Simulation summary

ScZr2NiAu2Al3 (Amm2) by r2SCAN meta-GGA -> mean Bader charge (Sc) 1.63 e, mean Bader charge (Zr) 1.62 e, mean Bader charge (Ni) -2.93 e, mean Bader charge (Au) -2.76 e, mean Bader charge (Al) 1.20 e
La3Ni on amorphous ZrO2 by r2SCAN meta-GGA (remark: a learned potential made the glass; this method failed a lab check: effective work function on HfO₂) -> effective work function 3.57 eV
Na5Pr4Si4O16F (I-4) by r2SCAN meta-GGA -> Miller ratio 0.037 pm/V
SrCaPu2Te4 (P2/m) by r2SCAN+rVV10 -> energy of formation -1.68 eV per atom